CdTe (I4/m) by r2SCAN+rVV10 -> electron density of states mass 0.16 m_e, effective density of conduction states at 300 K 1.6e+18 per cm³, distance to the next conduction band 1.17 eV, hole mass 0.51 m_e, hole density of states mass 0.88 m_e, effective density of valence states at 300 K 2.1e+19 per cm³ [measured: CdTe (zincblende, F-43m): hole mass = 0.66 m_e]
TaTeS (P21/m) by r2SCAN+rVV10 -> plasma frequency 2.88 eV, rms Fermi velocity 4.28 ×10⁵ m/s, resistivity times mean free path 27.3 ×10⁻¹⁶ Ω m², lowest plasma frequency 1.58 eV, highest plasma frequency 4.26 eV, resistivity times mean free path along best axis 12.9 ×10⁻¹⁶ Ω m²
CsRbTl2Te2 (P-3m1) by r2SCAN+rVV10 -> energy above hull 25 meV/atom, cohesive energy 2.69 eV/atom, density 6.29 g/cm³, formation energy with spin-orbit coupling -0.773 eV/atom
Y4Pd3Sn (Pmm2) by r2SCAN -> absorption of a small sphere in water (400 to 700 nm) 22 μm²/μm³, absorption of a small sphere in water (700 to 1350 nm) 6.3 μm²/μm³
MoWN2 (P-6m2), SL with (m, n) = (3, 3) by SevenNet-l3i5 (machine-learned potential) -> volume 10 Å³ per atom
TiTaSb (I4/mmm) by HSE06 -> density of states within about 0.2 eV of the Fermi level 0.431 states/eV per atom
Na5US5 (C2/m) by r2SCAN -> largest spin moment within a sphere 1.21 μB
CsCO2N5 (C2/c) by r2SCAN -> electron mass (at 8° from [101]) 25 m_e, electron mass (along b) 28 m_e